Calculated properties

Ca2SnIrO6 (P21/c) by r²SCAN shifted to the HSE06 gap -> refractive index at 589 nm (at 5° from c) 0.85, refractive index at 589 nm (along b) 1.14, refractive index at 589 nm (nearly perpendicular to the bc plane) 2.26
indium(III) sulfide (Pbam) by r²SCAN+rVV10 shifted to the HSE06 gap -> refractive index at 589 nm (along a) 2.75, refractive index at 589 nm (along b) 2.78, refractive index at 589 nm (along c) 2.73; vs experiment: In2S3 (γ, P-3m1): refractive index = 2.84 (300 K, Sb-doped), refractive index = 3.06 (300 K, As-doped)
C$_3$H$_4$N$_2$OS (P2$_1$/c) by r²SCAN+rVV10 shifted to the HSE06 gap -> refractive index at 589 nm (at 21° from a) 1.62, refractive index at 589 nm (along b) 1.87, refractive index at 589 nm (at 34° from c) 2.08
thallium mercury aluminum bromide (TlHg$_2$AlBr$_4$) (P1) by r²SCAN+rVV10 shifted to the HSE06 gap -> refractive index at 589 nm (nearly perpendicular to the ab plane) 2.28, refractive index at 589 nm (at 14° from b) 2.40, refractive index at 589 nm (at 33° from a) 2.59
rubidium lead zinc chloride (Rb$_2$PbZnCl$_6$) (R$\bar{3}$) by r²SCAN+rVV10 shifted to the HSE06 gap -> refractive index at 589 nm (across c) 1.91, refractive index at 589 nm (along c) 1.88
Pb3In2Br8 (C2/m) by r²SCAN+rVV10 shifted to the HSE06 gap -> refractive index at 589 nm (along b) 2.26, refractive index at 589 nm (at 35° from c) 2.29, refractive index at 589 nm (at 54° from a) 2.38
Tl3P11 (Cm) by r²SCAN+rVV10 shifted to the HSE06 gap -> refractive index at 589 nm (nearly perpendicular to the ab plane) 3.49, refractive index at 589 nm (along b) 4.03, refractive index at 589 nm (at 4° from a) 4.19
SrZrSe3 (Pnma) by r²SCAN+rVV10 shifted to the HSE06 gap -> refractive index at 589 nm (along a) 3.22, refractive index at 589 nm (along b) 3.88, refractive index at 589 nm (along c) 3.29
potassium lead manganese bromide (K$_2$PbMnBr$_6$) (R$\bar{3}$) by r²SCAN+U+rVV10 shifted to the HSE06 gap -> refractive index at 589 nm (across c) 2.02, refractive index at 589 nm (along c) 1.97
indium chromium sulfide (InCrS$_2$) (Cm) by r²SCAN shifted to the HSE06 gap -> refractive index at 589 nm (at 21° from a) 3.83, refractive index at 589 nm (at 28° from c) 4.59, refractive index at 589 nm (along b) 5.08
Cs2VBr4 (I4/mmm) by r²SCAN+U+rVV10 shifted to the HSE06 gap -> refractive index at 589 nm (across c) 1.79, refractive index at 589 nm (along c) 1.80
C$_{26}$H$_{20}$B$_2$Cl$_2$N$_4$O$_4$ (P$\bar{1}$) by r²SCAN+rVV10 shifted to the HSE06 gap -> refractive index at 589 nm (at 40° from b) 1.58, refractive index at 589 nm (at 45° from c) 2.10, refractive index at 589 nm (at 50° from a) 2.68